{"formula": "AuBi2Pd8", "sg": "Imm2", "xc": "r²SCAN", "volume per atom [A^3/atom]": 17.3}
{"formula": "L12 Pd3V", "case": "(100) surface plane, VPd-terminated, with 2 Pd beneath", "xc": "r²SCAN", "work function Φ [eV]": 4.41}
{"formula": "As2PtSr", "sg": "Cmcm", "xc": "r²SCAN", "Sr-site V_zz [×10²¹ V/m²]": 1.18, "η_Q(Sr)": 0.27, "modulus of the strontium nuclear quadrupole coupling e²Qq/h [MHz]": 8.68, "highest nuclear quadrupole resonance frequency of strontium [MHz]": 1.44}
{"formula": "CeN", "sg": "Fm-3m", "case": "(110) surface, ending in half a plane of CeN over CeN", "xc": "r²SCAN", "tensile surface stress τ averaged over in-plane directions [N/m]": 0.5}
{"formula": "Si2TiW3", "sg": "P3_212", "xc": "r²SCAN", "net spin moment [Bohr magnetons per atom]": 0.00}
{"formula": "BaGeHfO5", "sg": "C2/c", "xc": "r2SCAN+SOC", "valence-band spin splitting [meV]": 0.00, "linear spin-splitting coefficient for holes [eV Å]": 0.00, "spin splitting of the conduction band [meV]": 0.00, "coefficient α of the linear-in-k spin splitting in the conduction band [eV Å]": 0.00}
{"formula": "Am2BaO5Zn", "sg": "I4/mcm", "xc": "r²SCAN", "n-type DOS effective mass [m_0]": 1.9, "effective conduction band density of states (300 K) [cm^-3]": 6.8e+19, "energy difference from the first conduction band to the next with the same spin [eV]": 0.01, "spin splitting between the conduction band edges [eV]": 2.40, "m_h [m_0]": 2.2, "hole DOS effective mass [m_0]": 2.2}
{"formula": "RhYZn", "sg": "P-62m", "case": "(10-10) surface plane, 18.3-Å-thick slab", "xc": "GGA-PBEsol", "specific surface energy [J m⁻²]": 1.52}